DFT results

manganese titanium chloride (MnTi2Cl6) (space group P-31m) was studied in r²SCAN+U+rVV10, where its conventional cell volume (Z = 1) equals 206.5 Å³.
Within SevenNet-0 (machine-learned potential), rubidium potassium aluminum hydride (RbKAl2H8) (space group Cmmm) (remark: doubtful) is found to have a conventional cell volume (24 atoms) of 306.4 Å³.